DFT results

## NiSi3P2 (P1, triclinic)
r2SCAN results
states at the Fermi level per eV per atom of its element (Ni 3d): 0.035
states at the Fermi level per eV per atom of its element (Si 3p): 0.022
states at the Fermi level per eV per atom of its element (P 3p): 0.025

## Zr8FeIr3 (C222, orthorhombic)
r2SCAN results
volume: 20.1 Å³ per atom

## Zr2Pt3Pd3 (Pmmm, orthorhombic)
SevenNet-l3i5 (machine-learned potential) results
lowest optical phonon at the zone centre (negative if imaginary): 74.83 cm⁻¹

## orthorhombic bismuth ferrite
GW (G0W0@r2SCAN) results
calculated band gap: 2.46 eV